With r²SCAN+D3(BJ), we obtain for BiCl$_{3}$ (Pmmn) a unit-cell volume (8 atoms) of 225.7 Å³ and a volume per atom of 28.21 Å³.

Calculations on Sc$_{2}$AlBN$_{4}$ (Cm) with DFT (PBEsol) yield a unit-cell volume of 176.2 Å³, a number of formula units Z of 2 and a volume per atom of 11.01 Å³.

With LAK, we obtain for Sr$_{4}$V$_{2}$O$_{4}$(Se$_{2}$O$_{5}$)(SeO$_{3}$)$_{4}$ (Fdd2) a unit-cell volume (Z = 8) of 4013 Å³.

With MACE-MPA-0 (machine-learned potential), we obtain for NiCuIn (P3m1) a unit-cell volume (Z = 1) of 43.85 Å³.

Calculations on Ta2ZrTiSi4 (Pm) with DFT (r2SCAN) yield a unit-cell volume of 124.7 Å³, a number of formula units Z of 1 and a volume per atom of 15.59 Å³.

Calculations on YScGa$_{2}$N$_{4}$ (P4mm) with DFT (r2SCAN) yield a unit-cell volume (Z = 1) of 92.33 Å³.

With DFT (r2SCAN), we obtain for KLaMg$_{3}$Sb$_{4}$O$_{15}$ (P-3) a unit-cell volume of 628.3 Å³ and a number of formula units Z of 2.

With DFT (PBEsol), we obtain for SrGeSe2 (Pmc21) a unit-cell volume of 201.7 Å³ and a number of formula units Z of 2.

Calculations on SiPtO$_{4}$ (Cmmm) with MACE-MPA-0 (machine-learned potential) yield a unit-cell volume of 116.5 Å³ and a number of atoms in the cell of 12.

With PET-OMat-S (machine-learned potential), we obtain for NiCu$_{2}$Hg (P4/mmm) a unit-cell volume (4 atoms) of 55.16 Å³ and a volume per atom of 13.79 Å³.

With DFT (r2SCAN), we obtain for KGd(BH4)4 (P21/c) a unit-cell volume of 440.9 Å³ and a number of formula units Z of 2.

Calculations on VP$_{2}$O$_{6}$ (C2/c) with r²SCAN+U yield a unit-cell volume (Z = 4) of 420.8 Å³.